tetragonal Sr(OH)Cl·2H2O (P4/nmm) by r2SCAN+rVV10 shifted to the HSE06 gap -> long-wavelength refractive index 1.62, optical dielectric constant 2.64, optical constant n at 589 nm 1.64, static electronic birefringence 0.007, refractive-index anisotropy at 589 nm 0.009, V-number 63
Zr2NbAu (P4/mmm) by hybrid DFT (HSE06) (remark: doubtful) -> average Fermi velocity 4.381 10⁵ m/s
2H-vanadium diselenide, nanosheet, 2 monolayers by r2SCAN+D3(BJ)-ATM -> conduction band minimum below the vacuum level 5.28 eV
orthorhombic NiBaCl5 (Immm) by hybrid DFT (HSE06) -> calculated smallest direct gap 1.70 eV
orthorhombic Al4RuMn3 (Pmma) by DFT (r2SCAN) -> B0 104 GPa
monoclinic C15H17CuN5O (P2_1) by r2SCAN+rVV10 -> me* (DOS) 2.9 mₑ, effective density of states at the conduction band edge at 300 K 1.2e+20 cm^-3, separation between the lowest conduction band and the next one of the same spin 0.00 eV, separation between the spin-up and spin-down conduction band minima 0.38 eV, mh* (DOS) 14 mₑ, effective density of states in the valence band at 300 K 1.3e+21 cm^-3
TiHg2Cd (P4/mmm) by DFT (r2SCAN) -> plasma frequency ωp 5.39 eV, r.m.s. Fermi speed 6.50 ×10⁵ m/s, ρ0λ product 12.5 ×10⁻¹⁶ Ω m², smallest intraband plasma frequency 5.17 eV, largest principal plasma frequency 5.81 eV, resistivity scaling figure of merit ρλ for the best axis 10.9 ×10⁻¹⁶ Ω m²
orthorhombic SnAsO4F (Pnma) by DFT (r2SCAN) -> elastic tensor component C44 12.5 GPa, elastic tensor component C55 39.1 GPa, elastic tensor component C66 27.5 GPa
monoclinic AuNiF5 (C2/c) by r2SCAN+U -> Vzz at the Ni nucleus -5.99 ×10²¹ V/m², EFG asymmetry parameter η at the Ni site 0.83, absolute value of eQV_zz/h at the nickel nucleus 23.5 MHz, highest zero-field quadrupole resonance frequency of the Ni nuclei 13.0 MHz
monoclinic ZrCu2TeSeS (C2/m), holes in the valence band by HSE06 + spin-orbit coupling -> 900 K Seebeck coefficient when doped to 1e+18 carriers per cubic centimeter 346 μV/K, 900 K Seebeck coefficient when doped to 1e+19 carriers per cubic centimeter 335 μV/K, 900 K Seebeck coefficient when doped to 1e+20 carriers per cubic centimeter 150 μV/K
monoclinic selenium disulfide (SeS2) (C2), conduction-band electrons by r2SCAN + spin-orbit coupling -> 300 K Seebeck coefficient when doped to 1e+18 carriers per cubic centimeter -523 μV/K, 300 K Seebeck coefficient when doped to 1e+19 carriers per cubic centimeter -329 μV/K, 300 K Seebeck coefficient when doped to 1e+20 carriers per cubic centimeter -168 μV/K, 300 K Seebeck coefficient when doped to 1e+21 carriers per cubic centimeter -84 μV/K
monoclinic Zr8CO3 (C2/m) by DFT (r2SCAN) -> mean imaginary part of the interband dielectric function from 800 to 2500 nm 26